{"formula": "cubic ZrO2(111)/monoclinic Y2Si2O7(010) heterojunction", "xc": "r²SCAN+rVV10 with HSE06 band edges", "barrier height for holes going from ZrO2 to Y2Si2O7 [eV]": -0.724, "barrier height for electrons going from Y2Si2O7 to ZrO2 [eV]": -2.35}
{"formula": "Sm2O3", "sg": "P-3m1", "case": "at 600 K", "xc": "r2SCAN meta-GGA", "50% quantile of the κL-weighted phonon frequency distribution for a 100 nm grain size [cm-1]": 87, "90% quantile of the κL-weighted phonon frequency distribution for a 100 nm grain size [cm-1]": 375}
{"formula": "TaY5N6", "sg": "C2/m, No. 12", "xc": "r2SCAN meta-GGA", "N(EF) with SOC [per eV per atom]": 0.19, "spin-orbit-corrected cohesive energy E_coh [eV/atom]": 6.55}
{"formula": "Sc6PtZn3", "sg": "P21/m", "xc": "r2SCAN meta-GGA", "N(EF) with SOC [per eV per atom]": 0.66, "spin-orbit-corrected cohesive energy E_coh [eV/atom]": 3.85}
{"formula": "Cr2ScRbO8", "sg": "C2/m, No. 12", "xc": "r2SCAN meta-GGA", "abs(CQ) for Sc [MHz]": 3.45, "highest zero-field quadrupole resonance frequency of the Sc nuclei [MHz]": 0.739, "Vzz at the Cr nucleus [×10²¹ V/m²]": -0.66, "EFG asymmetry (Cr)": 0.61, "abs(CQ) for Cr [MHz]": 2.40, "highest zero-field quadrupole resonance frequency of the Cr nuclei [MHz]": 1.27}
{"formula": "tetragonal Ba2ZnN2(001)/tetragonal CuPN2(101) heterojunction", "xc": "r²SCAN+rVV10 with HSE06 band edges", "barrier height for holes going from Ba2ZnN2 to CuPN2 [eV]": 0.729, "barrier height for electrons going from CuPN2 to Ba2ZnN2 [eV]": -1.38}
{"formula": "Y2Zr2Se3S3", "sg": "Pm", "xc": "r2SCAN meta-GGA", "G_VRH [GPa]": 30.92, "Hill-averaged Young's modulus [GPa]": 73.35, "Poisson's ratio νH in the Hill approximation": 0.186, "polycrystalline P-wave velocity [km s⁻¹]": 4.226, "polycrystalline transverse sound velocity [km s⁻¹]": 2.625, "Debye temperature ΘD from the average sound velocity [K]": 292.1}
{"formula": "Sc4Sr3O9", "sg": "R3, No. 146", "case": "temperature: 300", "xc": "Boltzmann equation in the hybrid HSE06", "average lattice thermal conductivity at 300 K from the Boltzmann transport equation (HSE06) [W/mK]": 2.40, "lowest directional lattice thermal conductivity at 300 K from the Boltzmann transport equation with HSE06 [W/mK]": 2.21, "max-to-min anisotropy ratio of the phonon thermal conductivity at 300 K from HSE06 BTE calculations": 1.26, "phonon ⟨Γ/ω⟩ at 300 K (HSE06, BTE) [%]": 3.78, "ratio of coherences' conductivity κC to total lattice thermal conductivity at 300 K (Boltzmann equation, HSE06) [%]": 27.97}